Computed values

- LaPd2P2 [P4/nmm]: DFT (r2SCAN) main component V_zz of the EFG tensor at La -2.22 ×10²¹ V/m², (V_xx − V_yy)/V_zz at the La site 0.00, abs(C_Q) for La 11.0 MHz, highest ν_NQR(La) 2.37 MHz
- YNbSi [P4/nmm]: DFT (r2SCAN) main component V_zz of the EFG tensor at Y -3.89 ×10²¹ V/m², (V_xx − V_yy)/V_zz at the Y site 0.00, main component V_zz of the EFG tensor at Nb 0.37 ×10²¹ V/m², (V_xx − V_yy)/V_zz at the Nb site 0.00, abs(C_Q) for Nb 2.84 MHz, highest ν_NQR(Nb) 0.474 MHz